Computed values

RbNdTe4 (#125) by HSE06+D3 → unit cell volume 410.0 Å³, number of formula units Z 2
KCuTe (#194) by LDA → unit cell volume 159.2 Å³, number of atoms in the cell 6
alpha-quartz beryllium fluoride (#152) by MACE-MPA-0+D3(BJ) (machine-learned potential) → unit cell volume 105.7 Å³, number of atoms in the cell 9
NbMnRu2 (#12) by SevenNet-l3i5 (machine-learned potential) → unit cell volume 119.0 Å³, number of atoms in the cell 8
CsTl2NpCl6 (#14) by r2SCAN+U → unit cell volume (20 atoms) 719.0 Å³, volume per atom 35.95 Å³
In3GaS4 (#65) by PET-MAD-S 1.6 (machine-learned potential) → unit cell volume (16 atoms) 350.3 Å³
InGaPAs (#8) by revPBE+D3(BJ) → unit cell volume 381.0 Å³, number of formula units Z 4
KO2Cl (#63) by SevenNet-l3i5 (machine-learned potential) → unit cell volume 311.4 Å³, number of atoms in the cell 16
MgInAlTe4 (#82) by r2SCAN+rVV10 → unit cell volume (Z = 2) 470.4 Å³
Ba3ZnS4 (#167) by MACE-MPA-0 (machine-learned potential) → unit cell volume (hexagonal axes) 1437 Å³, number of atoms in the cell 48
YScRh2Te2 (P-4m2) by MS2 → unit cell volume (6 atoms) 128.6 Å³
WB6 (#176) by r2SCAN → unit cell volume 444.1 Å³, number of formula units Z 8
CuGa4AlTe8 (#111) by PBEsol → unit cell volume (Z = 1) 411.0 Å³, volume per atom 29.36 Å³
Ba2Ta2O7 (#12) by HSE03+SOC → unit cell volume (Z = 2) 435.9 Å³
ZrTi3O8 (Immm) by PBEsol → unit cell volume 262.5 Å³, number of atoms in the cell 24
Li3SbSI4 (P21) by r2SCAN+D4 → unit cell volume (Z = 2) 625.3 Å³